formula; space group; functional; result
tetragonal FeRhZr₄; P4/mcc; DFT-r2SCAN; "E_hull 53 meV per atom; cohesive energy (E_coh) 5.77 eV/atom; DOS at EF 0.90 per eV per atom; γ_bare 12.66 mJ/(mol K²); density ρ 7.44 g/cm^3"
monoclinic BaFeN₃; C2/m; DFT-r2SCAN; "E_hull 146 meV per atom; cohesive energy (E_coh) 4.61 eV/atom; DOS at EF 0.19 per eV per atom; γ_bare 2.30 mJ/(mol K²); density ρ 4.15 g/cm^3"
tetragonal Mg₅Pd; P4/mmm; DFT-r2SCAN; "E_hull 39 meV per atom; cohesive energy (E_coh) 2.36 eV/atom; DOS at EF 0.29 per eV per atom; γ_bare 4.14 mJ/(mol K²); density ρ 3.13 g/cm^3"
orthorhombic Mg₅PtY; Cmcm; DFT-r2SCAN; "E_hull 3 meV per atom; cohesive energy (E_coh) 3.06 eV/atom; DOS at EF 0.41 per eV per atom; γ_bare 6.79 mJ/(mol K²); density ρ 4.38 g/cm^3; formation enthalpy with spin-orbit coupling -0.428 eV/atom"